Calculated properties

Q: What does DFT (r2SCAN) give for ordered Zr0.8Ti0.2Fe (space group P4/mmm)?
A: The unit cell volume (10 atoms) is 161.2 Å³.

Task: estimate the DFT (r2SCAN) result for InNbTi (space group I4mm).
Answer: unit cell volume (Z = 2) 112.8 Å³

Task: estimate the SCAN result for CsICl6 (space group R-3m).
Answer: unit cell volume (hexagonal axes, 24 atoms) 771.2 Å³

Task: estimate the SCAN result for HgS2 (space group Pa-3).
Answer: unit cell volume (12 atoms) 266.2 Å³ and volume per atom 22.18 Å³

Q: What does PET-OMat-S (machine-learned potential) give for SnFe3 (space group Pm-3m)?
A: The unit cell volume (Z = 1) is 54.91 Å³.

Q: What does PET-OMat-S (machine-learned potential) give for InBSbAs (space group Pmm2)?
A: The unit cell volume is 281.6 Å³ and the number of formula units Z is 3.

Task: estimate the GFN1-xTB (tight binding) result for GeBi2Te4 (space group R-3m).
Answer: unit cell volume (hexagonal axes) 590.5 Å³ and number of formula units Z 3

Q: What does r²SCAN+rVV10 give for Li4ZnP2 (space group P63mc)?
A: The unit cell volume (Z = 2) is 208.6 Å³.

Task: estimate the DFT (r2SCAN) result for VTaRbO5F (space group Cc).
Answer: unit cell volume (Z = 4) 554.0 Å³ and volume per atom 15.39 Å³

Q: What does DFT-PBEsol give for ZrWO5 (space group I4mm)?
A: The unit cell volume (14 atoms) is 270.7 Å³ and the volume per atom is 19.33 Å³.

Task: estimate the SOGGA result for Sn6SSe3Te2 (space group Pmm2).
Answer: unit cell volume (12 atoms) 322.2 Å³

Q: What does PET-OMAD-S (machine-learned potential) give for HfTiSi4 (space group F222)?
A: The unit cell volume is 357.1 Å³ and the number of atoms in the cell is 24.

Task: estimate the r²SCAN+rVV10 result for Ga3Na2 (space group I4/mmm).
Answer: unit cell volume 454.2 Å³ and number of atoms in the cell 20

Q: What does DFT-PBEsol give for Sn3TiNa8O12 (space group C2)?
A: The unit cell volume (Z = 2) is 569.3 Å³ and the volume per atom is 11.86 Å³.

Task: estimate the r²SCAN+rVV10 result for Sn4In8TiMg3As16 (space group I-4m2).
Answer: unit cell volume (Z = 2) 1774 Å³

Task: estimate the GFN1-xTB (tight binding) result for ordered In0.5Ga1.5O3 (space group Cm).
Answer: unit cell volume (20 atoms) 250.9 Å³ and volume per atom 12.55 Å³